First-principles data

## HgZn3Se3Te (P3m1)
PET-OMat-S (machine-learned potential) results
remark: without LO-TO splitting
ω_max(Γ): 209 cm-1

## TiNb4Mn5 (P4/mmm)
DFT (r2SCAN) results
plasma frequency: 4.8 eV
rms Fermi velocity √⟨v_F²⟩: 0.61 ×10⁶ m/s
ω_log: 24 meV
root-mean-square phonon energy ħω_2 weighted by electron–phonon coupling: 28 meV
λ⟨(ħω)²⟩: 110 meV²
energy below which phonons contribute 50% of the EPC constant λ: 28 meV

## Sr4Nb2O9 (P63/m)
DFT (r2SCAN) results
Bader volume averaged over Sr sites: 17.5 Å3
Bader volume averaged over Nb sites: 9.3 Å3
Bader volume averaged over O sites: 16.3 Å3

## Ti2NbSn (Ama2), neutral Sn-on-Ti antisite defect (site 2 of 2), 32-atom cell, from the pure elements
DFT-PBEsol results
energy of formation: 0.45 eV